DFT results

At the r2SCAN meta-GGA level, La2ZnGa4Al3 (P-4m2) shows a maximum ρλ over the transport axes of 31.9 ×10⁻¹⁶ Ω m².

At the r²SCAN0 level, KMg2Cd2As3 (R-3m) shows a theoretical smallest direct gap of 1.722 eV.

According to r²SCAN with HSE06 band edges, the Sr_Ag defect in AgZn2GaO4 (I-42m) (Δμ from equilibrium with the host's decomposition products) (remark: further charges may be stable) has a defect formation enthalpy with the Fermi energy at midgap of 0.19 eV.

According to HSE06 hybrid DFT, Nd3AlS6 (Cmc21) (remark: 4f levels left out) has a theoretical bandgap of 2.96 eV.